| Formula | Symmetry | Method | Remark | Result |
|---|---|---|---|---|
| HfCrSn2 | Cmcm | r2SCAN | - | total magnetic moment 0.00 μB per formula unit |
| Mo2Cr4Ge3C3 | C2/c | r2SCAN | - | net moment 0.00 μB/formula unit |
| Nb4Sb3Se4S4 | P-1, No. 2 | r2SCAN+rVV10 | the magnetic order is undecided | net magnetic moment 2.83 μB/formula unit |
| Zr4FeNi | P4/mmm, No. 123 | LDA | - | total magnetic moment per formula unit 0.29 μB |
| Hf2V2Zn3 | P6/mmm, No. 191 | r2SCAN | - | magnetic moment per formula unit 0.00 μB |
| Ba3Al6Si2O16 | P1, No. 1 | r2SCAN | - | magnetic moment per formula unit 0.00 μB |
| BaLa2O2 | I4/mmm, No. 139 | r2SCAN+rVV10 | - | magnetic moment 0.00 μB per formula unit |
| HFeO2 | P-1, No. 2 | PBEsol | - | magnetic moment 0.00 μB/formula unit |